{"formula": "Ir7In", "sg": "Fm-3m, cubic", "xc": "r2SCAN", "unit cell volume (32 atoms) [Å³]": 474.4}
{"formula": "Cr2MnGe", "sg": "P4/nmm, tetragonal", "xc": "r2SCAN", "volume of the conventional unit cell [Å³]": 113.8, "number of formula units Z": 2}
{"formula": "ScTiO", "sg": "P4/nmm", "xc": "r2SCAN", "cell volume V (6 atoms) [Å³]": 79.51, "volume per atom [Å³]": 13.25}
{"formula": "BiInTe3", "sg": "R3m, rhombohedral", "xc": "r2SCAN+rVV10", "unit cell volume (hexagonal axes, Z = 3) [Å³]": 542.2}
{"formula": "TiRh4Al3", "sg": "I4/mmm, tetragonal", "xc": "r2SCAN+SOC", "volume of the conventional unit cell (Z = 2) [Å³]": 218.1}
{"formula": "Pd3NiSi4", "sg": "Pm", "xc": "r2SCAN", "unit-cell volume (8 atoms) [Å³]": 112.8}
{"formula": "hexagonal close-packed Sr", "xc": "LDA", "unit-cell volume (2 atoms) [Å³]": 92.23}
{"formula": "Mg2VO4", "sg": "I4_1/amd, tetragonal", "xc": "r2SCAN+U", "volume of the unit cell (28 atoms) [Å³]": 288.7}
{"formula": "TiMoC", "sg": "I-4m2, tetragonal", "xc": "PET-OMat-S (machine-learned potential)", "volume of the conventional unit cell [Å³]": 155.6, "number of atoms in the cell": 12}
{"formula": "GeC", "sg": "R-3m, rhombohedral", "xc": "r2SCAN+rVV10", "conventional cell volume (hexagonal axes, 12 atoms) [Å³]": 146.8, "volume per atom [Å³]": 12.23}
{"formula": "SrRuO3", "sg": "R-3c, rhombohedral", "xc": "r2SCAN", "conventional cell volume (hexagonal axes) [Å³]": 363.9, "number of atoms in the cell": 30}
{"formula": "Tl4Nb2S11", "sg": "P-1, triclinic", "xc": "AM05", "volume of the conventional unit cell (34 atoms) [Å³]": 911.5}